DFT results

Crystal	Space group	System	Functional	Theoretical band gap [eV]
LiTlZnTe₂	No. 12	-	HSE06	1.90
Fe₂MnGa	No. 225	-	HSE06+D3	0.00
SrAuZnSi2	F222	-	HSE06	0.00
Mg4Se3S	Pmm2	-	DD-r2SCANH with spin-orbit coupling	4.62
IrGaO₄	No. 109	-	r2SCAN	0.00
NbAl	No. 194	-	HSE06	0.00
Na₂ScSbS₄	No. 10	-	RS-DDH	2.31
LiTlF₄	No. 88	-	HSE06	4.75
AgC₄N₃	No. 46	-	sX-LDA	4.46
Mg2SnS3O	Cm	+5.4% shear strain between [001] and [010]	r2SCAN	0.76
Ga4Sb2O9	Pbam	-	HSE06	4.05
AlGa₃P₂AsSb	No. 25	-	HSE06	1.20
Na₂MgO₂	No. 14	-	HSE06	3.91
Pd5Ag2Te	I4mm	-	HSE06	0.00
FeCo₃Ga₂	No. 123	(110) surface, 4.0 Å slab	HSE12s	0.00
Ba₂SrReO₆	No. 148	-	HSE06	1.30